AlMoO3 (P6_3/mmc, #194) / r²SCAN+U, by a search for non-collinear orders / net moment μ_net with unconstrained spin directions: 0.00 μB per formula unit